First-principles data

Sr₂V₃O₉ [Cc] by r2SCAN+U => unit-cell volume (56 atoms) 740.9 Å³
MnFe₂Al₃ [P4/mmm] by HSE06 (remark: doubtful) => unit-cell volume 76.79 Å³, number of atoms in the cell 6
BeZn₃O₄ [P-4m2] by PBEsol => unit-cell volume 82.95 Å³, number of formula units Z 1, volume per atom 10.37 Å³
SbSe₂ [R-3m] by rVV10 => unit-cell volume (hexagonal axes, 18 atoms) 492.4 Å³, volume per atom 27.35 Å³
PbCdTe₂ [P3m1] by LDA => unit-cell volume 150.6 Å³, number of atoms in the cell 4
TaNbP2 [P1] by PBEsol => unit-cell volume 186.0 Å³, number of formula units Z 3
Rb₂AgInCl₆ double perovskite by r2SCAN => unit-cell volume 1127 Å³, number of atoms in the cell 40
CaLu₃Sc₄Ir₈ [Pm-3m] by r2SCAN => unit-cell volume (Z = 1) 281.6 Å³
CaHfN₂ [R-3m] by HSE06 => unit-cell volume (hexagonal axes, Z = 3) 154.8 Å³
LuMn₂ [Cmcm] by r2SCAN => unit-cell volume 438.5 Å³, number of atoms in the cell 24
V3Ir5 [Amm2] by HSE06 => unit-cell volume 216.1 Å³, number of formula units Z 2
Ba₂IrSiO₆ [Fm-3m] by r2SCAN => unit-cell volume 474.8 Å³, number of formula units Z 4, volume per atom 11.87 Å³